First-principles data

HSE06 with spin-orbit coupling gives Al24Ga7BiN32 [#8] a Rashba contribution to the spin texture at the conduction band edge (HSE06) of 64 %, a uniaxial spin fraction at the CB edge (HSE06) of 98 %, a HSE06-calculated overall uniaxial share of spin polarisation at the conduction band edge of 63 %, a valley splitting at the valence band maximum (HSE06) of 0.000 meV and a direct–fundamental bandgap difference ΔEg in HSE06 with SOC of 0.05 eV.